Q: What does r2SCAN give for orthorhombic BaCoSi2 (barium cobalt silicide) (Pmmn)?
A: The 400–700 nm absorption cross section per volume of a sphere in water in the small-particle limit is 20 μm²/μm³ and the 700–1350 nm absorption cross section per volume of a sphere in water in the small-particle limit is 4.9 μm²/μm³.

Q: What does r2SCAN give for hexagonal AuTi4GeC2 (P-6m2)?
A: The 400–700 nm absorption cross section per volume of a sphere in water in the small-particle limit is 14 μm²/μm³ and the 700–1350 nm absorption cross section per volume of a sphere in water in the small-particle limit is 5.3 μm²/μm³.

Task: estimate the r2SCAN result for orthorhombic Y-Au-Al compound Y3Au4Al4 (Immm).
Answer: 400–700 nm absorption cross section per volume of a sphere in water in the small-particle limit 17 μm²/μm³ and 700–1350 nm absorption cross section per volume of a sphere in water in the small-particle limit 7.1 μm²/μm³

Q: What does r2SCAN give for orthorhombic La-In compound La5In (Cmmm)?
A: The 400–700 nm absorption cross section per volume of a sphere in water in the small-particle limit is 17 μm²/μm³ and the 700–1350 nm absorption cross section per volume of a sphere in water in the small-particle limit is 3.2 μm²/μm³.

Task: estimate the r2SCAN result for hexagonal URu3B2 (uranium ruthenium boride) (P6/mmm).
Answer: 400–700 nm absorption cross section per volume of a sphere in water in the small-particle limit 9.9 μm²/μm³ and 700–1350 nm absorption cross section per volume of a sphere in water in the small-particle limit 3.6 μm²/μm³

Task: estimate the r2SCAN result for tetragonal Ca-Cu-Ag-Ga compound Ca2Cu4AgGa3 (P-4m2).
Answer: 400–700 nm absorption cross section per volume of a sphere in water in the small-particle limit 31 μm²/μm³ and 700–1350 nm absorption cross section per volume of a sphere in water in the small-particle limit 2.9 μm²/μm³

Q: What does r2SCAN give for tetragonal La2Rh3GaGe4 (lanthanum rhodium gallium germanide) (P-4m2)?
A: The 400–700 nm absorption cross section per volume of a sphere in water in the small-particle limit is 19 μm²/μm³ and the 700–1350 nm absorption cross section per volume of a sphere in water in the small-particle limit is 6.1 μm²/μm³.

Task: estimate the r2SCAN result for orthorhombic Ir-Ga-Al compound Ir6GaAl5 (Cmmm).
Answer: 400–700 nm absorption cross section per volume of a sphere in water in the small-particle limit 15 μm²/μm³ and 700–1350 nm absorption cross section per volume of a sphere in water in the small-particle limit 6.4 μm²/μm³

Task: estimate the r2SCAN result for monoclinic Mo-Ga-Al compound Mo2Ga4Al3 (C2/m).
Answer: 400–700 nm absorption cross section per volume of a sphere in water in the small-particle limit 6.9 μm²/μm³ and 700–1350 nm absorption cross section per volume of a sphere in water in the small-particle limit 3.7 μm²/μm³

Task: estimate the r2SCAN result for Cu3Au4Ga (Pmma).
Answer: 400–700 nm absorption cross section per volume of a sphere in water in the small-particle limit 26 μm²/μm³ and 700–1350 nm absorption cross section per volume of a sphere in water in the small-particle limit 1.5 μm²/μm³

Q: What does r2SCAN give for tetragonal Co-Pd-Pt compound Co5PdPt2 (I4/mmm)?
A: The 400–700 nm absorption cross section per volume of a sphere in water in the small-particle limit is 12 μm²/μm³ and the 700–1350 nm absorption cross section per volume of a sphere in water in the small-particle limit is 3.9 μm²/μm³.

Task: estimate the r2SCAN result for Sc2NiRu5B2 (P4/mbm).
Answer: 400–700 nm absorption cross section per volume of a sphere in water in the small-particle limit 14 μm²/μm³ and 700–1350 nm absorption cross section per volume of a sphere in water in the small-particle limit 3.2 μm²/μm³

Q: What does r2SCAN give for cubic Co-V-Ga compound Co2VGa (Fm-3m)?
A: The 400–700 nm absorption cross section per volume of a sphere in water in the small-particle limit is 6.8 μm²/μm³ and the 700–1350 nm absorption cross section per volume of a sphere in water in the small-particle limit is 1.7 μm²/μm³.

Q: What does r2SCAN give for tetragonal Ba2Pd4PtSb3 (barium palladium platinum antimonide) (P-4m2)?
A: The 400–700 nm absorption cross section per volume of a sphere in water in the small-particle limit is 26 μm²/μm³ and the 700–1350 nm absorption cross section per volume of a sphere in water in the small-particle limit is 8.8 μm²/μm³.

Q: What does r2SCAN give for tetragonal Pt4La2AsP3 (P-4m2)?
A: The 400–700 nm absorption cross section per volume of a sphere in water in the small-particle limit is 15 μm²/μm³ and the 700–1350 nm absorption cross section per volume of a sphere in water in the small-particle limit is 7.7 μm²/μm³.

Q: What does r2SCAN give for cubic Sr-Rh-Ga compound Sr3Rh4Ga4 (I-43m)?
A: The 400–700 nm absorption cross section per volume of a sphere in water in the small-particle limit is 24 μm²/μm³ and the 700–1350 nm absorption cross section per volume of a sphere in water in the small-particle limit is 6.7 μm²/μm³.

Q: What does r2SCAN give for rhombohedral SrRh12Si6 (strontium rhodium silicide) (R-3m)?
A: The 400–700 nm absorption cross section per volume of a sphere in water in the small-particle limit is 17 μm²/μm³ and the 700–1350 nm absorption cross section per volume of a sphere in water in the small-particle limit is 6.3 μm²/μm³.

Task: estimate the r2SCAN result for rhombohedral Ba-Ag-Al compound BaAgAl2 (R-3m).
Answer: 400–700 nm absorption cross section per volume of a sphere in water in the small-particle limit 18 μm²/μm³ and 700–1350 nm absorption cross section per volume of a sphere in water in the small-particle limit 9.0 μm²/μm³

Q: What does r2SCAN give for tetragonal Ca-Cu-In compound Ca4CuIn3 (P4/mmm)?
A: The 400–700 nm absorption cross section per volume of a sphere in water in the small-particle limit is 29 μm²/μm³ and the 700–1350 nm absorption cross section per volume of a sphere in water in the small-particle limit is 6.0 μm²/μm³.

Q: What does r2SCAN give for orthorhombic Sr2Pd2Si (strontium palladium silicide) (Fdd2)?
A: The 400–700 nm absorption cross section per volume of a sphere in water in the small-particle limit is 25 μm²/μm³ and the 700–1350 nm absorption cross section per volume of a sphere in water in the small-particle limit is 5.0 μm²/μm³.

Q: What does r2SCAN give for tetragonal La-Pd-Zn-Sn compound La2Pd3Zn4Sn (P-4m2)?
A: The 400–700 nm absorption cross section per volume of a sphere in water in the small-particle limit is 22 μm²/μm³ and the 700–1350 nm absorption cross section per volume of a sphere in water in the small-particle limit is 5.3 μm²/μm³.

Task: estimate the r2SCAN result for tetragonal Mg2Rh5BeB2 (magnesium rhodium beryllium boride) (P4/mbm).
Answer: 400–700 nm absorption cross section per volume of a sphere in water in the small-particle limit 20 μm²/μm³ and 700–1350 nm absorption cross section per volume of a sphere in water in the small-particle limit 6.2 μm²/μm³

Q: What does r2SCAN give for tetragonal Pd6AlTe (palladium aluminum telluride) (P4/mmm)?
A: The 400–700 nm absorption cross section per volume of a sphere in water in the small-particle limit is 13 μm²/μm³ and the 700–1350 nm absorption cross section per volume of a sphere in water in the small-particle limit is 3.5 μm²/μm³.

Task: estimate the r2SCAN result for hexagonal Nb-Mn-Ga compound Nb6MnGa2 (P-62m).
Answer: 400–700 nm absorption cross section per volume of a sphere in water in the small-particle limit 11 μm²/μm³ and 700–1350 nm absorption cross section per volume of a sphere in water in the small-particle limit 4.0 μm²/μm³